## Cs3RbMg2Br8 (P-3m1)
r2SCAN+rVV10 results
enthalpy of formation: -1.86 eV/atom

## La₂Ir₃Al (R3̄m)
r2SCAN meta-GGA results
enthalpy of formation: -0.87 eV/atom

## ZrTiPt₂Si₂ (P4̄m2)
DFT (PBEsol) results
remark: without LO-TO splitting
highest-frequency Γ mode without LO–TO splitting: 352 cm⁻¹

## Zr₂MnIr₂CoAl₂ (P4̄m2)
PBEsol+DMFT results
long-time d-shell moment in the paramagnet (maximum over sites): 0.756 μ_B
max. d-shell μ_inst: 1.994 μ_B
quasiparticle mass renormalisation: 1.749

## IrCo2Ni2 (P4/m), 1 + 1 superlattice
MS-B86bl results
remark: doubtful: it includes the strain energy of another functional's geometry
enthalpy of formation: 0.00 eV/atom

## Pd5B2 on O-terminated diamond(110)
r2SCAN with HSE06 band edges results
remark: this method failed its lab check
φBn: 2.98 eV
φBp: 2.31 eV

## alpha-germanium selenide, holes
HSE06 with spin–orbit coupling results
peak thermoelectric power factor per relaxation time at room temperature: 12 ×10¹⁰ W/(m K² s)
peak thermoelectric power factor per relaxation time at 600 K: 34 ×10¹⁰ W/(m K² s)
peak thermoelectric power factor per relaxation time at 900 K: 54 ×10¹⁰ W/(m K² s)

## Sr₅Ga₆O₁₄ (P2₁/c), H at an interstitial site
HSE06 hybrid DFT results
ε(+/-) − Ev: 3.81 eV
Ec − ε(+/-): 0.96 eV

## C20H36Cl2CuN12O8 (P-1)
r2SCAN+rVV10 results
average Bader volume per Cu atom: 10.8 Å3
average Bader volume per C atom: 8.6 Å3
average Bader volume per O atom: 17.0 Å3
average Bader volume per N atom: 13.1 Å3
average Bader volume per H atom: 5.6 Å3
average Bader volume per Cl atom: 5.5 Å3

## Cs₄UGe₈O₂₀ (P2₁/c)
HSE06 hybrid DFT results
computed bandgap: 2.40 eV

## Hf₃Rh₂Ir (P3̄m1)
r2SCAN meta-GGA results
average net Bader charge per Hf atom: 1.67 e
average net Bader charge per Rh atom: -1.44 e
average net Bader charge per Ir atom: -2.14 e

## Sr₂MnScO₆ (Fm3̄m)
r2SCAN+U results
highest-frequency O NQR line: 0.532 MHz